Computed values

Crystal, Space group, Functional, Result
CoO2, I-42d, r2SCAN+U, cell volume 228.5 Å³; number of formula units Z 4
InSe, I4/mcm, DFT (PBEsol), unit cell volume (Z = 8) 423.6 Å³; volume per atom 26.47 Å³
PtPd2Te3Se3, R3, r2SCAN+rVV10, volume of the conventional unit cell (hexagonal axes) 601.5 Å³; number of atoms in the cell 27; volume per atom 22.28 Å³
In3AlSb4, Cm, r2SCAN meta-GGA, volume of the conventional unit cell (16 atoms) 539.2 Å³; volume per atom 33.70 Å³
TiCu2, Cmcm, r2SCAN+SOC, conventional cell volume (Z = 4) 156.7 Å³
AgHfPO5, C2/c, MACE-MPA-0+D3(BJ) (machine-learned potential), unit-cell volume 425.4 Å³; number of atoms in the cell 32
YCo5, P6/mmm, DFT (PBE), conventional cell volume (Z = 1) 82.44 Å³
AlIn3N4, Pm-3m, DFT (PBEsol), unit cell volume 93.56 Å³; number of formula units Z 1
InAlBi2, R-3m, r2SCAN+rVV10, unit cell volume (hexagonal axes) 849.1 Å³; number of formula units Z 6
Ca3GeS, Imma, r2SCAN+rVV10, conventional cell volume 561.6 Å³; number of formula units Z 4; volume per atom 28.08 Å³
YScGa, Pnma, r2SCAN meta-GGA, unit-cell volume (Z = 4) 284.8 Å³; volume per atom 23.74 Å³
PbHgSeTe, Cm, DFT (PBEsol), cell volume V 511.0 Å³; number of formula units Z 4
Hf4NiPd7Sn4, P-43m, PET-OMat-S (machine-learned potential), unit cell volume 283.4 Å³; number of atoms in the cell 16
CdZnSe2, P3m1, DFT (PBEsol), volume of the unit cell (4 atoms) 100.8 Å³
Zr2Nb2Si3, C2/m, r2SCAN meta-GGA, unit cell volume 252.4 Å³; number of atoms in the cell 14
rock-salt SnTe, Fm-3m, MACE-MPA-0 (machine-learned potential), volume of the conventional unit cell 261.8 Å³; number of formula units Z 4
Hf4Ru7Ge6, Im-3m, r2SCAN meta-GGA, unit cell volume 532.4 Å³; number of formula units Z 2
HfRh6Au2, Immm, r2SCAN meta-GGA, volume of the conventional unit cell (18 atoms) 272.5 Å³
BaSr3In4P4, I4mm, PET-MAD-S 1.6 (machine-learned potential), volume of the conventional unit cell 725.9 Å³; number of atoms in the cell 24
BiPO4, Cmcm, MACE-MPA-0 (machine-learned potential), unit cell volume 332.3 Å³; number of formula units Z 4; volume per atom 13.84 Å³
Ra2Pt2Hg, Immm, r2SCAN meta-GGA, volume of the unit cell 288.8 Å³; number of atoms in the cell 10; volume per atom 28.88 Å³
ZrTeHI, R3m, r2SCAN+rVV10+SOC, volume of the unit cell (hexagonal axes) 276.1 Å³; number of formula units Z 3
Sr4CuAg3Zn2, Cm, HSE06 hybrid DFT, unit cell volume (20 atoms) 554.3 Å³
BaLa8Ir5, C2/m, r2SCAN meta-GGA, unit cell volume (28 atoms) 950.3 Å³
CsCuTiSe3, P2_1/m, PET-OMAD-S (machine-learned potential), unit cell volume (Z = 2) 297.0 Å³
Hf2Pt3Pd, P4mm, DFT (PBEsol), cell volume V (6 atoms) 100.6 Å³
Bi2SSeTe, P21/m, DFT-LDA, unit cell volume (10 atoms) 288.8 Å³
Fe2Ga, I4/mcm, r2SCAN meta-GGA, unit-cell volume 156.5 Å³; number of formula units Z 4
C15 YFe2, Fd-3m, DFT (PBE), cell volume V 384.0 Å³; number of atoms in the cell 24
GeSeCl2, Pna2_1, HSE06 hybrid DFT, volume of the conventional unit cell (Z = 4) 596.3 Å³; volume per atom 37.27 Å³
In2B2Al3As7, R3m, r2SCAN meta-GGA, volume of the unit cell (hexagonal axes) 918.1 Å³; number of formula units Z 3
MnAl2S2Se2, P1, r2SCAN meta-GGA, unit cell volume (7 atoms) 164.3 Å³